Within r2SCAN, the (001) surface of Ca2MgSi2O7 [P-421m] is found to have a depth of the valence band maximum below the vacuum level in semilocal DFT of 4.11 eV and a surface electron affinity Eea calculated with a semilocal XC functional of -1.12 eV.
The (010) face of cesium tetrafluoroargentate(III) [#36] was studied in r2SCAN, where its depth of the valence band maximum below the vacuum level in semilocal DFT equals 8.00 eV and its surface electron affinity Eea calculated with a semilocal XC functional equals 5.64 eV.
the aluminum arsenate (0001) surface [#148] was studied in r2SCAN+rVV10, where its depth of the valence band maximum below the vacuum level in semilocal DFT equals 9.44 eV and its surface electron affinity Eea calculated with a semilocal XC functional equals 6.57 eV.
Within r2SCAN, the (10-1) surface of Sc2HfO5 [C2/c] (against: GaAs) (remark: about 0.6 eV less on a face of like energy) is found to have a depth of the valence band maximum below the vacuum level in semilocal DFT of 7.24 eV and a surface electron affinity Eea calculated with a semilocal XC functional of 2.59 eV.
Within r2SCAN, the Ba4Sr4CaCd3Mo4O24 (113) surface [#2] (against: GaAs) (remark: about 1.7 eV less on a face of like energy) is found to have a depth of the valence band maximum below the vacuum level in semilocal DFT of 6.15 eV and a surface electron affinity Eea calculated with a semilocal XC functional of 3.41 eV.